MgZnSi2N4 (Pc), N vacancy | the study of a defect in DD-RSH-CAM (with r2SCAN's lattice and size correction) | anion vacancy's donor level below the conduction-band bottom, by DD-RSH-CAM 1.76 eV | defect's acceptor level by DD-RSH-CAM, above the valence-band top 4.89 eV | defect's deepest level by DD-RSH-CAM, from the nearer band edge 1.76 eV